Computed values

Mg14AlSb (Amm2, #38)
functional: r2SCAN
ε2 at 0.5 eV excluding the intraband (Drude) term: 208
ε2 at 0.75 eV excluding the intraband (Drude) term: 125
ε2 at 1 eV excluding the intraband (Drude) term: 85
ε2 at 1.25 eV excluding the intraband (Drude) term: 47
ε2 at 1.5 eV excluding the intraband (Drude) term: 28
ε2 at 2 eV excluding the intraband (Drude) term: 14

ordered Nb2Ga0.5Al0.5C (P-6m2, #187)
functional: r2SCAN
ε2 at 3 eV excluding the intraband (Drude) term: 23
ε2 at 5 eV excluding the intraband (Drude) term: 13

Y2CuGe4 (Amm2, #38)
functional: r2SCAN
ε2 at 0.5 eV excluding the intraband (Drude) term: 51
ε2 at 0.75 eV excluding the intraband (Drude) term: 37
ε2 at 1 eV excluding the intraband (Drude) term: 28
ε2 at 1.25 eV excluding the intraband (Drude) term: 29
ε2 at 1.5 eV excluding the intraband (Drude) term: 28
ε2 at 2 eV excluding the intraband (Drude) term: 22

La2IrPdP2O2 (P-4m2)
functional: r2SCAN
ε2 at 3 eV excluding the intraband (Drude) term: 7.5
ε2 at 5 eV excluding the intraband (Drude) term: 5.0

Sc3VRu4 (P4/mmm, #123)
functional: r2SCAN
ε2 at 0.5 eV excluding the intraband (Drude) term: 35
ε2 at 0.75 eV excluding the intraband (Drude) term: 29
ε2 at 1 eV excluding the intraband (Drude) term: 23
ε2 at 1.25 eV excluding the intraband (Drude) term: 29
ε2 at 1.5 eV excluding the intraband (Drude) term: 33
ε2 at 2 eV excluding the intraband (Drude) term: 25

YScAs2 (P4/mmm, #123)
functional: r2SCAN
ε2 at 0.5 eV excluding the intraband (Drude) term: 2.1
ε2 at 0.75 eV excluding the intraband (Drude) term: 0.52
ε2 at 1 eV excluding the intraband (Drude) term: 4.6
ε2 at 1.25 eV excluding the intraband (Drude) term: 15
ε2 at 1.5 eV excluding the intraband (Drude) term: 15
ε2 at 2 eV excluding the intraband (Drude) term: 13

BaLa4Al5 (P4/mmm, #123)
functional: r2SCAN
ε2 at 3 eV excluding the intraband (Drude) term: 9.7
ε2 at 5 eV excluding the intraband (Drude) term: 4.6

Y4SiTe2Se (P2/m, #10)
functional: r2SCAN+rVV10
ε2 at 3 eV excluding the intraband (Drude) term: 6.3
ε2 at 5 eV excluding the intraband (Drude) term: 9.4